Calculated properties

crystal & symmetry & method & result \\
\hline
Au$_{3}$Sn$_{4}$ & C2/m & DFT (PBEsol) & conventional cell volume 329.6 Å³; number of formula units Z 2 \\
L12 ZrRh3 & Pm-3m & r2SCAN+D4 & conventional cell volume 60.16 Å³; number of atoms in the cell 4; volume per atom 15.04 Å³ \\
LiAl$_{5}$As$_{4}$TeSe & Pmc2$_{1}$ & r2SCAN+rVV10 & conventional cell volume 572.2 Å³; number of atoms in the cell 24; volume per atom 23.84 Å³ \\
Cu$_{2}$GeSe$_{3}$ & Cc & MACE-MPA-0 (machine-learned potential) & conventional cell volume (24 atoms) 533.2 Å³ \\
NaAgB$_{2}$C$_{2}$ & P$\bar{3}$m1 & PET-OMat-S (machine-learned potential) & conventional cell volume 59.25 Å³; number of atoms in the cell 6 \\
defect chalcopyrite HgIn$_{2}$Te$_{4}$ & - & SCAN & conventional cell volume 496.9 Å³; number of atoms in the cell 14 \\
WInO$_{4}$ & P$\bar{3}$m1 & hybrid DFT (HSE06) & conventional cell volume 227.8 Å³; number of formula units Z 2 \\
Ti$_{3}$Mo$_{3}$N$_{4}$ & P4mm & DFT (PBEsol) & conventional cell volume (10 atoms) 108.0 Å³; volume per atom 10.80 Å³ \\
BaCr$_{2}$As$_{2}$ & I4/mmm & r2SCAN+rVV10 & conventional cell volume (10 atoms) 221.8 Å³ \\
CaCo2Sn2 & I4/mmm & hybrid DFT (HSE06) & conventional cell volume 196.4 Å³; number of atoms in the cell 10 \\
Cu$_{2}$GaBTe$_{2}$Se$_{2}$ & C2 & PET-MAD-S 1.6 (machine-learned potential) & conventional cell volume (16 atoms) 350.0 Å³; volume per atom 21.88 Å³ \\
RbHgAlF$_{6}$ & P312 & DFT (r2SCAN) & conventional cell volume 157.9 Å³; number of formula units Z 1; volume per atom 17.55 Å³ \\
CsCaBiBr6 & P-31c & hybrid DFT (HSE06) & conventional cell volume (Z = 2) 791.7 Å³; volume per atom 43.98 Å³ \\
LiHgSeI & R3m & r2SCAN-L & conventional cell volume (hexagonal axes, 12 atoms) 372.8 Å³; volume per atom 31.06 Å³ \\
Hf$_{2}$AlN MAX phase & - & DFT (LDA) & conventional cell volume (Z = 2) 120.4 Å³; volume per atom 15.05 Å³ \\
HfAuB$_{4}$ & P6/mmm & WC & conventional cell volume 61.50 Å³; number of formula units Z 1; volume per atom 10.25 Å³ \\
Ca$_{3}$Sn$_{2}$O$_{7}$ & Cmmm & MACE-MPA-0 (machine-learned potential) & conventional cell volume (24 atoms) 339.3 Å³; volume per atom 14.14 Å³ \\
Ba$_{3}$Ga$_{3}$Ge$_{2}$TaO$_{14}$ & P321 & DFT (r2SCAN) & conventional cell volume 338.1 Å³; number of atoms in the cell 23 \\
Ir & - & DFT (PBE) & conventional cell volume (4 atoms) 57.84 Å³ \\
V$_{5}$Se$_{8}$ & C2/m & r2SCAN+rVV10 & conventional cell volume 517.1 Å³; number of formula units Z 2 \\
Ge$_{2}$Te$_{3}$ & P$\bar{3}$1m & r2SCAN+rVV10 & conventional cell volume (Z = 2) 294.9 Å³; volume per atom 29.49 Å³ \\
TaReSe4 & P-6m2 & optB88-vdW & conventional cell volume (Z = 1) 131.9 Å³; volume per atom 21.99 Å³ \\
Cd$_{2}$Zr$_{3}$O$_{8}$ & C2/m & DFT (r2SCAN) & conventional cell volume (Z = 2) 368.8 Å³ \\
CrRh$_{5}$ & Cmmm & DFT (r2SCAN) & conventional cell volume 163.4 Å³; number of atoms in the cell 12 \\